Simulation summary

Cu2MgSiTeSe3 [Cm]; DFT-HSE06; computed bandgap energy 1.8 eV
chalcopyrite AgAlSe2; PET-MAD-S 1.6+D3(BJ) (machine-learned potential); ΔE_f -0.7 eV/atom
ZrBrCl [P2_1/m]; r2SCAN+D3(BJ); ΔE_f -1.8 eV/atom
P6_3/mmc Sc2O2S(0001)/Pmmn CrSBr(001) junction; r2SCAN+rVV10; ideal work of separation (W_sep) 0.220 J m⁻²; shortest nearest-neighbour distance across the interface 3.23 Å; interface dipole (ID) 0.0268 eV
B1 LiBr; vdW-DF3-opt2; computed bandgap energy 5.0 eV [lab value: band gap = 7.6 eV (NaCl structure)]
beta-Rh2O3; DFT-HSE06; computed bandgap energy 2.4 eV [lab value: band gap = 1.2 eV (III)]
Ag2HgSiS4 [I-42m]; HSE06+SOC; intrinsic S at 900 K -595 uV/K
HgMn(SeCN)4 [I-4]; DFT-HSE06; computed minimum direct band gap 3.46 eV; computed band gap in the presence of spin-orbit coupling 3.19 eV